DFT results

We ran DFT (r2SCAN) on Ti3W2Rh (P4/mmm) and found that its unit cell volume is 92.91 Å³ and its number of formula units Z is 1.

When tetragonal Na₄SSe (#123) is calculated with SevenNet-l3i5 (machine-learned potential), the volume of the unit cell is 151.4 Å³, the number of formula units Z is 1 and the volume per atom is 25.24 Å³.

When LiAg2SbSe4 (P-42m) is calculated with hybrid DFT (HSE06), the unit cell volume is 284.7 Å³ and the number of atoms in the cell is 8.

We ran PET-OMat-S (machine-learned potential) on wurtzite LiBr (P63mc) and found that its conventional cell volume is 102.3 Å³ and its number of atoms in the cell is 4.

When Mg2RuGe (P63/mmc) is calculated with DFT (r2SCAN), the unit cell volume is 139.5 Å³, the number of atoms in the cell is 8 and the volume per atom is 17.44 Å³.

When hexagonal BiSeI (#186) is calculated with vdW-DF-cx, the volume of the conventional unit cell is 204.8 Å³ and the number of atoms in the cell is 6.

When CdCu2O3 (P3m1) is calculated with DFT (PBEsol), the unit-cell volume is 150.7 Å³ and the number of atoms in the cell is 12.

When cubic Rb₃KH₄ (#221) is calculated with DFT (LDA), the cell volume is 187.0 Å³ and the number of formula units Z is 1.

We ran DFT (r2SCAN) on monoclinic TaNbO₅ (#8) (remark: doubtful: it relaxed to a cell whose proportions differ from the given one's by over 8%) and found that its volume of the conventional unit cell is 242.0 Å³ and its number of atoms in the cell is 14.

When ZrC (P-6m2) is calculated with PET-MAD-S 1.6 (machine-learned potential), the unit cell volume is 27.33 Å³, the number of formula units Z is 1 and the volume per atom is 13.67 Å³.

We ran rev-vdW-DF2 on tetragonal LiBeAs (#129) and found that its volume of the conventional unit cell is 85.92 Å³, its number of atoms in the cell is 6 and its volume per atom is 14.32 Å³.

When rhombohedral Sn₂S₃Te (#166) is calculated with DFT (PBEsol), the volume of the conventional unit cell (hexagonal axes) is 918.2 Å³, the number of atoms in the cell is 36 and the volume per atom is 25.50 Å³.

When tetragonal CeTiO₄ (#141) is calculated with DFT (PBE), the unit-cell volume is 343.7 Å³ and the number of atoms in the cell is 24.

When orthorhombic TiPt₅Au₃ (#44) is calculated with SevenNet-0 (machine-learned potential), the volume of the unit cell is 292.8 Å³ and the number of atoms in the cell is 18.

We ran WC on tetragonal SrTe₃ (#113) and found that its cell volume V is 249.8 Å³ and its number of atoms in the cell is 8.

When orthorhombic Mg₂CdSe₃ (#36) is calculated with r2SCANh, the conventional cell volume is 648.5 Å³, the number of formula units Z is 4 and the volume per atom is 27.02 Å³.

When rhombohedral Ti₄TaC₂N₃ (#160) is calculated with DFT (r2SCAN), the unit cell volume (hexagonal axes) is 300.9 Å³ and the number of formula units Z is 3.

When YRu3Si2 (P6/mmm) is calculated with MACE-MPA-0 (machine-learned potential), the unit cell volume (Z = 1) is 97.92 Å³ and the volume per atom is 16.32 Å³.

We ran N12 on cubic VIrCoGa (#216) and found that its conventional cell volume is 204.9 Å³, its number of atoms in the cell is 16 and its volume per atom is 12.81 Å³.

When hexagonal WC (P-6m2) is calculated with DFT (PBEsol), the volume of the conventional unit cell is 20.64 Å³, the number of formula units Z is 1 and the volume per atom is 10.32 Å³.

When tetragonal Ca₄SiAs (#123) is calculated with r2SCAN+rVV10, the cell volume V is 173.7 Å³, the number of atoms in the cell is 6 and the volume per atom is 28.95 Å³.

We ran DFT (LDA) on orthorhombic VPt₂Si₃ (#26) and found that its volume of the conventional unit cell is 167.1 Å³ and its number of formula units Z is 2.

We ran PBE0 on trigonal Li₂BaCaAs₂ (#164) and found that its conventional cell volume is 141.0 Å³, its number of formula units Z is 1 and its volume per atom is 23.50 Å³.

We ran MACE-MPA-0 (machine-learned potential) on trigonal Zn₂Hg₂SeTe₃ (#156) and found that its unit-cell volume is 254.7 Å³ and its number of formula units Z is 1.